Simulation summary

Within r2SCAN, O9 Rh1 Se3 (space group Cc) is found to have a nearest neighbours (Se–O) of 1.61 Å and a nearest neighbours (Rh–O) of 1.94 Å.

TaVMoRu (space group P4mm) was studied in r2SCAN, where its nearest neighbours (V–Mo) equals 2.62 Å, its nearest neighbours (V–Ru) equals 2.70 Å and its nearest neighbours (Ta–Ru) equals 2.71 Å.

Ru2 Sc8 Zn1 (space group Imm2) was studied in r2SCAN, where its nearest neighbours (Sc–Ru) equals 2.55 Å and its nearest neighbours (Sc–Zn) equals 2.66 Å.

Within r²SCAN+rVV10, C24H16N2 (space group P-1) is found to have a nearest neighbours (C–H) of 1.08 Å, a nearest neighbours (C–N) of 1.16 Å and a nearest neighbours (C–C) of 1.36 Å.

Within r2SCAN, Ir1 Zn2 (space group Cmcm) is found to have a nearest neighbours (Zn–Zn) of 2.61 Å and a nearest neighbours (Ir–Zn) of 2.62 Å.

F1 Li2 O2 V1 (space group C2/m) was studied in r²SCAN+U, where its nearest neighbours (V–O) equals 2.00 Å and its nearest neighbours (Li–F) equals 2.02 Å.

Ta2CTe2 (space group P-3m1) was studied in r²SCAN+rVV10, where its nearest neighbours (Ta–C) equals 2.26 Å and its nearest neighbours (Ta–Te) equals 2.81 Å.

C12H12NaO12Y (space group C2221) was studied in r²SCAN+rVV10, where its nearest neighbours (H–O) equals 0.97 Å, its nearest neighbours (H–C) equals 1.08 Å, its nearest neighbours (C–O) equals 1.25 Å, its nearest neighbours (C–C) equals 1.38 Å, its nearest neighbours (Y–O) equals 2.28 Å and its nearest neighbours (Na–O) equals 2.31 Å.

η-Hf3N2 (space group R-3m) was studied in r2SCAN, where its nearest neighbours (Hf–N) equals 2.25 Å.

As6 Ca3 Ce2 Ti1 (space group C2/m) was studied in r2SCAN, where its nearest neighbours (Ti–As) equals 2.70 Å, its nearest neighbours (Ce–As) equals 2.89 Å and its nearest neighbours (Ca–As) equals 2.96 Å.

Within r2SCAN, C3 N6 Nd2 (space group C2/m) is found to have a nearest neighbours (C–N) of 1.21 Å and a nearest neighbours (Nd–N) of 2.44 Å.

C5H5O4Cl (space group P-1) was studied in r²SCAN+rVV10, where its nearest neighbours (H–O) equals 1.01 Å, its nearest neighbours (C–H) equals 1.08 Å, its nearest neighbours (C–O) equals 1.23 Å, its nearest neighbours (C–C) equals 1.34 Å and its nearest neighbours (C–Cl) equals 1.73 Å.

C1 K1 N5 O3 (space group P2/c) was studied in r2SCAN, where its nearest neighbours (N–O) equals 1.23 Å, its nearest neighbours (N–N) equals 1.32 Å, its nearest neighbours (C–N) equals 1.33 Å, its nearest neighbours (K–O) equals 2.85 Å and its nearest neighbours (K–N) equals 3.00 Å.

As2 Co2 O7 (space group P1) was studied in r²SCAN+U, where its nearest neighbours (As–O) equals 1.67 Å and its nearest neighbours (Co–O) equals 2.04 Å.

Within r2SCAN, O8 Si1 Zr3 (space group I-42m) is found to have a nearest neighbours (Si–O) of 1.66 Å and a nearest neighbours (Zr–O) of 2.03 Å.

Within r2SCAN, Ir4 Ti3 Zn1 (space group Pmma) is found to have a nearest neighbours (Ti–Ir) of 2.62 Å and a nearest neighbours (Ir–Zn) of 2.67 Å.

Within r2SCAN, Dy1 Ge2 K1 O6 (space group C2/c) is found to have a nearest neighbours (Ge–O) of 1.72 Å, a nearest neighbours (Dy–O) of 2.18 Å and a nearest neighbours (K–O) of 2.75 Å.

Within r2SCAN, MnNi9Ge2 (space group P4/mmm) is found to have a nearest neighbours (Ni–Ge) of 2.48 Å, a nearest neighbours (Ni–Ni) of 2.49 Å and a nearest neighbours (Mn–Ni) of 2.51 Å.

Within r2SCAN, Al1 Mg1 (space group Pmma) is found to have a nearest neighbours (Mg–Al) of 2.94 Å.

C6H6ClN3O2 (space group Pc) was studied in r²SCAN+rVV10, where its nearest neighbours (H–N) equals 1.01 Å, its nearest neighbours (C–H) equals 1.08 Å, its nearest neighbours (C–O) equals 1.22 Å, its nearest neighbours (C–N) equals 1.31 Å, its nearest neighbours (C–C) equals 1.38 Å and its nearest neighbours (C–Cl) equals 1.74 Å.

Cu1 Ho1 O3 (space group Pbcm) was studied in r2SCAN, where its nearest neighbours (Cu–O) equals 1.80 Å and its nearest neighbours (Ho–O) equals 2.28 Å.

Within r²SCAN+rVV10, Rb4KTl3Br8 (space group R-3m) is found to have a nearest neighbours (K–Br) of 3.30 Å, a nearest neighbours (Tl–Br) of 3.33 Å and a nearest neighbours (Rb–Br) of 3.39 Å.

Na2 O4 Rb1 Ta1 (space group I-42m) was studied in r2SCAN, where its nearest neighbours (Ta–O) equals 1.86 Å, its nearest neighbours (Na–O) equals 2.33 Å and its nearest neighbours (Rb–O) equals 2.87 Å.

Fe1 Ir5 Rh2 (space group I4/mmm) was studied in r2SCAN, where its nearest neighbours (Fe–Ir) equals 2.69 Å, its nearest neighbours (Ir–Ir) equals 2.69 Å and its nearest neighbours (Rh–Rh) equals 2.69 Å.

Within r2SCAN, Rb2PaPuO6 (space group P4/mmm) is found to have a nearest neighbours (Pu–O) of 2.14 Å, a nearest neighbours (Pa–O) of 2.17 Å and a nearest neighbours (Rb–O) of 3.03 Å.

Cu3B7O13I (space group F-43c) was studied in r2SCAN, where its nearest neighbours (B–O) equals 1.43 Å, its nearest neighbours (Cu–O) equals 2.02 Å and its nearest neighbours (Cu–I) equals 3.00 Å.

Within r²SCAN+U, Cu2 F3 (space group Imm2) is found to have a nearest neighbours (Cu–F) of 1.99 Å.

Within r²SCAN+rVV10, Br3 Ge1 In1 (space group Cmcm) is found to have a nearest neighbours (Ge–Br) of 2.78 Å and a nearest neighbours (In–Br) of 3.24 Å.

Within r2SCAN, Ca1 Fe3 Ge2 (space group P63/mmc) is found to have a nearest neighbours (Fe–Ge) of 2.41 Å, a nearest neighbours (Fe–Fe) of 2.51 Å and a nearest neighbours (Ca–Ge) of 3.06 Å.

PbSn2Po3 (space group Immm) was studied in r²SCAN+rVV10, where its nearest neighbours (Sn–Po) equals 3.23 Å and its nearest neighbours (Pb–Po) equals 3.26 Å.

Within r2SCAN, K2Ti(O2)F4·H2O (space group P21/c) is found to have a nearest neighbours (O–H) of 0.97 Å, a nearest neighbours (O–O) of 1.46 Å, a nearest neighbours (H–F) of 1.79 Å, a nearest neighbours (Ti–O) of 1.87 Å, a nearest neighbours (Ti–F) of 1.89 Å and a nearest neighbours (K–F) of 2.64 Å.

Within r2SCAN, Ca1 Se8 Ta4 (space group R-3m) is found to have a nearest neighbours (Ta–Se) of 2.59 Å and a nearest neighbours (Ca–Se) of 2.87 Å.